Compound	Space group	System	Functional	Remark	Result
monoclinic GeNb₂Te₄	#14	Ge-site vacancy (V(Ge)), in the growth regime where the defect forms most readily	r²SCAN+rVV10 with HSE06 band edges	further charges may be stable	formation energy with Fermi level in mid gap 1.03 eV
trigonal GeHLaZn	#156	temperature: 300	Boltzmann equation in the hybrid HSE06	-	mean lattice thermal conductivity in HSE06 at 300 K 7.9 W/(m K); lattice thermal conductivity in its worst direction at 300 K by the Boltzmann equation in HSE06 6.35 W/(m K); ratio of the best direction's lattice thermal conductivity to the worst's at 300 K by the Boltzmann equation in HSE06 1.37; mean width of the phonons, as a share of their frequency, at 300 K by the Boltzmann equation in HSE06 1.34 %; share of the lattice thermal conductivity that is tunnelling between modes at 300 K by the Boltzmann equation in HSE06 0.89 %
tetragonal Zr₄Fe₅Al intermetallic	#123	-	DFT-r2SCAN	-	states at the Fermi level per eV per atom of its element (Zr 4d) 0.30; states at the Fermi level per eV per atom of its element (Fe 3d) 0.29; states at the Fermi level per eV per atom of its element (Al 3p) 0.19
C12H8FN3	P-1	-	r²SCAN+rVV10	-	energy above hull 285 meV/atom; cohesive energy 5.31 eV/atom; density 1.57 g/cm³
Y2Co3NiP4	P-4m2	-	r²SCAN with spin–orbit coupling	-	orbital moments (spins along c, Ni) 0.020 μB; orbital moments (spins along a, Ni) 0.004 μB
Sr3Mg2Cu2Sb4	P-3m1	holes	r²SCAN with spin–orbit coupling	The undoped crystal's own electrons and holes change the coefficient by 10 μV/K or more up to 10¹⁸ per cm³ at 600 K and up to 10¹⁹ at 900 K, and the second set's often at heavier doping and lower temperature too. Those values hang on the gap, and on giving electrons and holes the same relaxation time. r2SCAN usually makes a gap too narrow. HSE06 gives these bands a gap of 0.60 eV	Seebeck coefficient at 600 K (doping 1e+18 per cm³) 194 μV/K; Seebeck coefficient at 600 K (doping 1e+19 per cm³) 208 μV/K; Seebeck coefficient at 600 K (doping 1e+20 per cm³) 89 μV/K
tetragonal Hf₃P₄ (hafnium phosphide)	#129	-	r²SCAN+rVV10	-	formation energy -1.22 eV/atom
trigonal AcO₆RhSb	#163	-	DFT-r2SCAN	-	sizes of spin moments (with spin-orbit coupling, Rh) 0.50 μB; net spin moment (with spin-orbit coupling) 0.98 μB per formula unit
monoclinic Am₂IO₂	#12	-	DFT-r2SCAN	-	formation energy -2.76 eV/atom
trigonal At₂Lu₂Pb	#164	-	r²SCAN+rVV10	-	volume 35.4 Å³/atom
a-Al₂O₃–MgO–ZrO₂ (46 mol% Al₂O₃, 30.7 mol% MgO, 23.4 mol% ZrO₂)	-	-	r²SCAN+rVV10	a learned potential made the glass	density 3.69 g/cm³
tetragonal La₂Y₂In₂O (lanthanum yttrium indium oxide)	#139	-	DFT-r2SCAN	-	volume 27.5 Å³/atom
2H-NaS₂Ta	-	-	DFT-r2SCAN	-	mean electron effective mass 0.55 m_e
triclinic C₁₃H₁₇NO₃	#2	-	r²SCAN+rVV10	-	mean Bader basin volume (C) 8.9 Å³; mean Bader basin volume (H) 5.9 Å³; mean Bader basin volume (O) 16.9 Å³; mean Bader basin volume (N) 12.9 Å³
Pm-3m RuAl(100) on I-42m Cu2ZnSiTe4(001)	-	-	r²SCAN+rVV10	-	shortest distance across 2.43 Å; interface dipole 0.245 eV
tetragonal Hf₂Pd₂AlBi intermetallic	#122	-	DFT-r2SCAN	-	mean Bader charge (Hf) 1.67 e; mean Bader charge (Pd) -2.10 e; mean Bader charge (Al) 1.28 e; mean Bader charge (Bi) -0.43 e
monoclinic In₃Ga₂Sn₂ intermetallic	#12	-	DFT-r2SCAN	-	width of hyperbolic range 0.00 eV; mean interband ε2 from 800 to 2500 nm 81
InₓAl₁₋ₓP (x = 0.3125)/ZnSe heterojunction grown on GaAs(110)	-	-	HSE06 with spin–orbit coupling	this method failed a lab check: barrier for electrons	electron barrier from the first layer into the second -0.057 eV
monoclinic AlBi₂BrS₄	#12	-	r²SCAN+rVV10	-	electron mass within layers 0.39 m_e; electron density of states mass 0.94 m_e; effective density of conduction states at 300 K 2.3e+19 per cm³; distance to the next conduction band 0.43 eV; hole mass 0.81 m_e; hole mass within layers 0.58 m_e
rhombohedral InSSeTi	#160	-	DFT-r2SCAN	-	density of states within about 0.2 eV of the Fermi level 0.537 states/eV per atom; mean Fermi velocity 4.187 10⁵ m/s; Drude plasma energy (mean over directions) 3.600 eV; Drude plasma energy (in the basal plane) 4.258 eV; Drude plasma energy (along c) 1.617 eV; resistivity times mean free path, ρλ (mean over directions) 18.53 10⁻¹⁶ Ω m²
Ti4CuGa3	P4/mmm	-	DFT-r2SCAN	-	shear modulus 76.6 GPa; Young's modulus 192 GPa; Poisson ratio 0.25; density 6.36 g/cm³; hydrostatic bulk modulus 129 GPa; universal anisotropy index 0.58
rhombohedral CdLaSSb	#166	-	DFT-PBEsol	-	calculated smallest direct gap 0.439 eV
Bi(0001) bonded to Sc-terminated ScB₂(0001)	-	-	r²SCAN+rVV10	-	work of separation 1.30 J/m²; contact angle 0 degrees; spacing 2.54 Å
monoclinic PbSeSnTe	#10	substitutional S impurity at the Te site (S(Te)) (next to 2 Pb and 4 Sn), 6.25% S substitution	DFT-r2SCAN	-	lattice constant a 7.673 Å; lattice constant b 4.446 Å; lattice constant c 7.681 Å; mean distance from the doped site to its 6 nearest neighbours 3.045 Å; change in volume per atom -0.011 %